According to AM05, the Ag-Cu-Sn compound Ag$_{3}$Cu$_{3}$Sn$_{2}$ (space group No. 25) has a volume of the unit cell of 130.9 Å³, a number of atoms in the cell of 8 and a volume per atom of 16.36 Å³. At the MACE-MPA-0 (machine-learned potential) level, Nb2Hf2C3 (space group R3m) shows a cell volume (hexagonal axes) of 280.1 Å³ and a number of formula units Z of 3. At the PET-OMAD-S (machine-learned potential) level, lanthanum scandium indium oxide (La$_{2}$ScInO$_{6}$) (space group No. 14) shows a unit-cell volume (20 atoms) of 275.1 Å³. At the r2SCAN level, barium silver arsenide (BaAgAs) (space group No. 194) shows a unit-cell volume (6 atoms) of 166.8 Å³ and a volume per atom of 27.81 Å³.